hexagonal Ni3Fe3Sb2As (space group No. 174) by DFT-HSE06 (remark: not the ground state) -> magnetic moment 7.91 μB per formula unit
cubic perovskite YbCsF3 by DFT-r2SCAN -> magnetic moment 0.00 μB per formula unit
monoclinic Mn3SiO5 (space group No. 12) by r2SCAN+U -> magnetic moment 0.00 μB per formula unit
rhombohedral CdBi2I2 (space group No. 166) by r2SCAN+D4 -> magnetic moment 0.00 μB per formula unit
hexagonal FeY6As2 (space group No. 189) by DFT-HSE06 (remark: another spin order may be lower) -> magnetic moment 0.85 μB per formula unit
SrMg2Ni9 (space group P4/mbm) by DFT-r2SCAN -> magnetic moment 4.61 μB per formula unit
HfFe4Pd (space group F-43m) by DFT-r2SCAN -> magnetic moment 9.51 μB per formula unit
AlV2O4 (space group Imma) by r2SCAN+U (remark: the magnetic order is undecided) -> magnetic moment 0.00 μB per formula unit
monoclinic Pt4Ni3W2 (space group No. 12) by DFT-r2SCAN -> magnetic moment 0.00 μB per formula unit
EuNiSi2 (space group Cmcm) by PBEsol+U+SOC (remark: not the ground state) -> magnetic moment 6.95 μB per formula unit
tetragonal CuBiI4 (space group No. 91) by r2SCAN+rVV10 -> magnetic moment 0.00 μB per formula unit
rhombohedral Cu5Li2S5 (space group No. 160) by DFT-r2SCAN -> magnetic moment 0.00 μB per formula unit
orthorhombic MoBiO4Cl (space group No. 29) by r2SCAN+D4 -> magnetic moment 0.00 μB per formula unit
tetragonal AlInNd2 (space group No. 123) by DFT-HSE06 (remark: doubtful: the cell isn't fully relaxed; another spin order may be lower) -> magnetic moment 6.22 μB per formula unit
tetragonal BeCuPdLi (space group No. 129) by DFT-PBEsol -> magnetic moment 0.00 μB per formula unit
pyrite-type nickel diselenide by optB86b-vdW -> magnetic moment 0.00 μB per formula unit
orthorhombic TaTi2C2 (space group No. 70) by DFT-r2SCAN -> magnetic moment 0.00 μB per formula unit
monoclinic AlFeBaO4 (space group No. 5) by r2SCAN+U -> magnetic moment 0.00 μB per formula unit
triclinic SrOsO6H2 (space group No. 1) by DFT-r2SCAN -> magnetic moment 0.00 μB per formula unit
orthorhombic Ir2Ru3Ca2B4 (space group No. 69) by DFT-r2SCAN -> magnetic moment 0.00 μB per formula unit
tetragonal Cu3AgCo3 (space group No. 107) by DFT-PBEsol (remark: another spin order may be lower) -> magnetic moment 4.75 μB per formula unit
tetragonal Ni5Co (space group No. 123) by DFT-r2SCAN -> magnetic moment 5.57 μB per formula unit
monoclinic copper(II) hexafluorotitanate (space group No. 14) by r2SCAN+U+rVV10 -> magnetic moment 0.00 μB per formula unit
trigonal AgBa6S5 (space group No. 164) by r2SCAN+rVV10 -> magnetic moment 0.00 μB per formula unit